First-principles data

Calculations on MgMoSn$_4$ (I4/mcm) with r²SCAN yield a ΔE$_{hull}$ of 77 meV/atom, a cohesive energy E$_c$ of 3.39 eV atom⁻¹, an electronic density of states at the Fermi level N(E$_F$) of 0.74 per eV per atom, a bare Sommerfeld coefficient of 10.44 mJ/(mol K²), a ρ of 7.20 g/cm3 and a formation enthalpy with spin-orbit coupling of 0.012 eV atom⁻¹.